Simulation summary

Y3Rh2Al9 (Immm) by r2SCAN => mean Bader charge (Y) 1.55 e, mean Bader charge (Rh) -2.76 e, mean Bader charge (Al) 0.10 e
CrMnFeGa (F-43m) by r2SCAN => mean Bader charge (Cr) 0.41 e, mean Bader charge (Mn) 0.25 e, mean Bader charge (Fe) -0.33 e, mean Bader charge (Ga) -0.33 e
Tl2AgNpBr8 (P2/m) by r2SCAN+U => mean Bader charge (Tl) 0.75 e, mean Bader charge (Ag) 0.64 e, mean Bader charge (Np) 2.18 e, mean Bader charge (Br) -0.54 e
Ge3AsTe6 (P2_1/m) by r2SCAN+rVV10 => mean Bader charge (Ge) 0.39 e, mean Bader charge (As) 0.04 e, mean Bader charge (Te) -0.20 e
Y6C2AsSe3 (C2/m) by r2SCAN => mean Bader charge (Y) 1.82 e, mean Bader charge (C) -2.34 e, mean Bader charge (As) -1.87 e, mean Bader charge (Se) -1.46 e
Ba2AgZn3Sn4 (P-4m2) by r2SCAN => mean Bader charge (Ba) 1.25 e, mean Bader charge (Ag) -0.43 e, mean Bader charge (Zn) -0.11 e, mean Bader charge (Sn) -0.43 e
Ag2CuAlO4 (P2/m) by r2SCAN+U => mean Bader charge (Ag) 0.54 e, mean Bader charge (Cu) 1.40 e, mean Bader charge (Al) 2.58 e, mean Bader charge (O) -1.27 e
LiSrSeCl (R-3m) by r2SCAN+rVV10 => mean Bader charge (Li) 0.88 e, mean Bader charge (Sr) 1.57 e, mean Bader charge (Se) -1.62 e, mean Bader charge (Cl) -0.83 e
Ba3Pd2Ag (R-3c) by r2SCAN => mean Bader charge (Ba) 1.10 e, mean Bader charge (Pd) -1.21 e, mean Bader charge (Ag) -0.89 e
LiCaCeCl6 (P-31c) by r2SCAN+U => mean Bader charge (Li) 0.92 e, mean Bader charge (Ca) 1.63 e, mean Bader charge (Ce) 2.12 e, mean Bader charge (Cl) -0.78 e
Ba2Ag12Al5 (R-3m) by r2SCAN => mean Bader charge (Ba) 1.27 e, mean Bader charge (Ag) -0.54 e, mean Bader charge (Al) 0.80 e
Ba8Pd3P (R-3m) by r2SCAN+rVV10 => mean Bader charge (Ba) 0.84 e, mean Bader charge (Pd) -1.62 e, mean Bader charge (P) -1.89 e